{"compound": "FePtV6", "space_group": "Amm2, orthorhombic", "method": "r2SCAN", "mean-field critical temperature [K]": 843, "bandwidth of spin-wave excitations [meV]": 481}